Simulation summary

- Ni<sub>9</sub>Cu<sub>2</sub>Ag intermetallic (C2/m): EAM (force field) unit cell volume 279.5 Å³, number of formula units Z 2
- Pd<sub>3</sub>Ag<sub>2</sub>Sn intermetallic (Cmmm): DFT (r2SCAN) volume of the conventional unit cell (Z = 2) 198.1 Å³
- BaZn<sub>4</sub>As<sub>2</sub> (barium zinc arsenide) (Cmmm): r²SCAN+rVV10 unit cell volume 280.4 Å³, number of formula units Z 2, volume per atom 20.03 Å³
- orthorhombic Al2HgSiAs4 (Pmn2_1): hybrid DFT (HSE06) cell volume (Z = 2) 374.4 Å³, volume per atom 23.40 Å³
- MgZnTe2 (R-3m): vdW-DF-C09 unit-cell volume (hexagonal axes) 294.7 Å³, number of formula units Z 3
- ScTiN (scandium titanium nitride) (Cmmm): DFT (r2SCAN) volume of the conventional unit cell 166.2 Å³, number of atoms in the cell 12
- Rb2BaCd2Se2S2 (Cm): hybrid DFT (HSE06) volume of the unit cell 595.5 Å³, number of atoms in the cell 18
- CuMnNiF<sub>6</sub> (copper manganese nickel fluoride) (P4<sub>2</sub>nm): PBE+U unit cell volume 220.1 Å³, number of formula units Z 2
- Ta<sub>4</sub>Ag intermetallic (I4/m): BEEF-vdW unit-cell volume 184.3 Å³, number of atoms in the cell 10
- GeSi<sub>3</sub>O<sub>8</sub> (P-4m2): DFT (PBEsol) unit cell volume 214.9 Å³, number of formula units Z 1
- SnMgSSe (R3m): DFT (LDA) conventional cell volume (hexagonal axes, Z = 3) 264.7 Å³, volume per atom 22.06 Å³
- BiSb (bismuth antimonide) (Fm-3m): PBE+D4 unit cell volume 249.6 Å³, number of atoms in the cell 8
- Nd<sub>4</sub>PdO<sub>7</sub> (neodymium palladium oxide) (P-1): DFT (r2SCAN) volume of the conventional unit cell 360.5 Å³, number of formula units Z 2, volume per atom 15.02 Å³
- Sc<sub>4</sub>PAsBi<sub>2</sub> (P2/m): DFT (r2SCAN) unit cell volume 184.7 Å³, number of formula units Z 1
- wurtzite gallium monophosphide: GFN1-xTB (tight binding) unit cell volume 90.14 Å³, number of formula units Z 2
- pyrite-type silicon(IV) oxide: DFT (PBEsol) cell volume 88.41 Å³, number of atoms in the cell 12
- YBi3Cr4O12 (Pm): r²SCAN+U unit cell volume 230.0 Å³, number of formula units Z 1, volume per atom 11.50 Å³
- NaLa2Th3 (P-3m1): DFT (r2SCAN) volume of the unit cell (6 atoms) 207.2 Å³
- ScNi<sub>3</sub>H (scandium nickel hydride) (Pm-3m): r²SCAN+rVV10 conventional cell volume 50.70 Å³, number of atoms in the cell 5, volume per atom 10.14 Å³
- triclinic Li4FeWTe2O12 (P1): r²SCAN+U unit cell volume (20 atoms) 201.6 Å³
- In3Ga2AlP6 (C222): DFT (PBEsol) cell volume 544.3 Å³, number of formula units Z 2
- Ba<sub>2</sub>Al<sub>2</sub>O<sub>5</sub> (barium aluminum oxide) (P4/mmm): TM volume of the conventional unit cell 119.5 Å³, number of formula units Z 1, volume per atom 13.28 Å³
- Pb<sub>3</sub>C<sub>2</sub>Ge (Cm): DFT (LDA) unit cell volume 247.3 Å³, number of formula units Z 2
- Zr<sub>2</sub>Ti<sub>2</sub>Fe<sub>2</sub>As<sub>3</sub> (zirconium titanium iron arsenide) (Amm2): DFT (r2SCAN) volume of the unit cell 275.9 Å³, number of formula units Z 2
- InSnSb2 (Cmmm): HISS unit cell volume (8 atoms) 225.2 Å³
- Na4RuIrO6 (C2): DFT (PBEsol) unit cell volume (24 atoms) 268.2 Å³
- Tl<sub>2</sub>Zr<sub>2</sub>S<sub>5</sub> (thallium zirconium sulfide) (C2/c): r²SCAN+rVV10 volume of the conventional unit cell 936.7 Å³, number of formula units Z 4
- WB<sub>6</sub>O<sub>12</sub> (R-3): DFT (PBEsol) conventional cell volume (hexagonal axes, 57 atoms) 617.9 Å³
- Sc<sub>2</sub>TiSnO<sub>6</sub> (scandium titanium tin oxide) (P-3): r²SCAN+rVV10 volume of the unit cell (20 atoms) 273.2 Å³
- rock-salt RbH (Fm-3m): DFT (PBE) cell volume V 221.4 Å³, number of formula units Z 4, volume per atom 27.67 Å³
- Li<sub>2</sub>GeO<sub>3</sub> (lithium metagermanate) (Imm2): DFT (r2SCAN) unit cell volume 125.2 Å³, number of atoms in the cell 12
- Pt3Si (I4/mcm): DFT (r2SCAN) unit-cell volume (16 atoms) 235.7 Å³